Simulation summary

| formula | symmetry | method | result |
|---|---|---|---|
| NbCuK2Se4 | Fddd | r²SCAN+rVV10 | mean atoms-in-molecules (AIM) charge on K 0.83 e; mean atoms-in-molecules (AIM) charge on Cu 0.34 e; mean atoms-in-molecules (AIM) charge on Nb 1.62 e; mean atoms-in-molecules (AIM) charge on Se -0.91 e |
| Ga2Ni3Ca2 | C2/m | r2SCAN | mean atoms-in-molecules (AIM) charge on Ca 1.33 e; mean atoms-in-molecules (AIM) charge on Ni -0.66 e; mean atoms-in-molecules (AIM) charge on Ga -0.34 e |
| Cr2N | P-31m | r2SCAN | mean atoms-in-molecules (AIM) charge on Cr 0.83 e; mean atoms-in-molecules (AIM) charge on N -1.65 e |
| Ga2Au3Pd3 | P-62m | r2SCAN | mean atoms-in-molecules (AIM) charge on Pd -0.22 e; mean atoms-in-molecules (AIM) charge on Au -0.20 e; mean atoms-in-molecules (AIM) charge on Ga 0.64 e |